According to HISS, RaS$_2$ (space group C2/c, monoclinic) (+0.8% isotropic strain within the (001) plane) has a calculated energy gap of 3.46 eV.

According to HSE03, HfZr$_2$ (space group P6/mmm, hexagonal) has a calculated energy gap of 0.00 eV. Experimentally, HfZr2 (phase not stated) has a band gap of 0 eV (a metal, no gap).

According to PBEsol+DMFT, CrV$_2$MoN$_4$ (space group P$\bar{3}$m1, trigonal) has a calculated energy gap of 0.00 eV.

According to r2SCAN+U, Na$_2$FeAlMo$_2$O$_{10}$ (space group P1, triclinic) has a calculated energy gap of 2.78 eV.